Computed values

According to PBEsol, Ni (Fm-3m) has a unit cell volume (4 atoms) of 41.52 Å³. According to r2SCAN+D3(BJ)-ATM+SOC, TaNb3Ru2 (No. 38) has a unit cell volume of 196.8 Å³, a number of formula units Z of 2 and a volume per atom of 16.40 Å³. At the PBE level, PdNi9Al2 (No. 123) shows a unit cell volume (Z = 1) of 138.9 Å³ and a volume per atom of 11.58 Å³. According to LDA, HfAu2Al (No. 225) has a unit cell volume (16 atoms) of 270.8 Å³.